First-principles data

* CaC2 (C2/m, No. 12): r2SCAN meta-GGA unit cell volume (Z = 2) 95.58 Å³
* Cr2AgTe4 (Fd-3m, No. 227): r2SCAN+rVV10 conventional cell volume 1490 Å³, number of atoms in the cell 56, volume per atom 26.61 Å³